Simulation summary

TaP2Se6 (R3) was studied in r²SCAN+rVV10, where its states at the Fermi level per eV per atom of its element (Ta 5d) equals 1.47, its states at the Fermi level per eV per atom of its element (P 3p) equals 0.16 and its states at the Fermi level per eV per atom of its element (Se 4p) equals 0.21. cubic BaCaSnBiO6 (No. 216) was studied in DFT-PBEsol, where its volume equals 15 Å³/atom. Ag2PoSe3 (C2/c) was studied in r²SCAN+rVV10, where its permittivity at 633 nm (ε1) equals -1.8 and its permittivity at 633 nm (ε2) equals 32. trigonal NaInF4 (No. 144) was studied in DFT-HSE06, where its theoretical least direct gap equals 6.56 eV and its theoretical band gap with spin-orbit coupling equals 6.57 eV. Within DFT-r2SCAN, As as a dilute alloying solute in orthorhombic Ta2Ge (No. 62) (remark: it replaces Ge) is found to have a heat of solution at saturation of 0.25 eV and a change of volume of -0.2 Å³ per solute atom. Within DFT-HSE06, SnSe (P21/m) is found to have a net magnetic moment of 0.0 μB/atom. orthorhombic Ca2PdPt2 (No. 71) was studied in DFT-r2SCAN, where its phonon energy below which half of the resistivity at 77 K lies equals 9.6 meV. hexagonal CaTa4O11 (No. 182) (r2SCAN-optimized structure) was studied in r²SCAN with independent particles and HSE06's gap, at long wavelengths, where its refractive index equals 2.08 and its birefringence equals 0.0604. Within DFT-r2SCAN, ZnSc2Se4 spinel is found to have a mean Bader charge (Zn) of 0.89 e, a mean Bader charge (Sc) of 1.81 e and a mean Bader charge (Se) of -1.13 e. Within DFT-HSE06, orthorhombic Cd2ZnO3 (No. 44) is found to have a theoretical band gap of 1.3 eV. monoclinic KSnBrF2 (No. 11) was studied in r²SCAN+rVV10, where its electrons per atom (filled shells, Br 4p) equals 5.6, its band centre from the valence band top (filled shells, Br 4p) equals -1.29 eV, its electrons per atom (filled shells, F 2p) equals 5.6 and its band centre from the valence band top (filled shells, F 2p) equals -4.27 eV. ZrNi3P2 (C2/m) was studied in DFT-r2SCAN, where its permittivity at 633 nm (ε1) equals 4.5 and its permittivity at 633 nm (ε2) equals 19.